{"formula": "tetragonal ZnAuPS4", "sg": "I-4, no. 82", "xc": "r2SCAN+rVV10", "shear modulus [GPa]": 25, "Young's modulus [GPa]": 65}